{"compound": "mercury fluoride (HgF2)", "space_group": "P-62m", "method": "HSE06", "theoretical lowest direct bandgap [eV]": 2.80}
{"compound": "BIBO (BiB3O6)", "method": "HSE06", "theoretical lowest direct bandgap [eV]": 5.85}